First-principles data

Formula; Space group; Theory; Result
monoclinic Sn₃GeO₄; Cm, monoclinic; r2SCAN+rVV10; "cell volume 269.3 Å³; number of formula units Z 2"
SrCa2Cd; P4mm; DFT (r2SCAN); "cell volume (Z = 1) 153.2 Å³; volume per atom 38.29 Å³"